- amorphous Ta64Zr26Al10 oxide: r2SCAN with HSE06's shift (remark: a learned potential made the glass) computed Tauc bandgap Eg 4.749 eV, n (λ = 633 nm) 2.099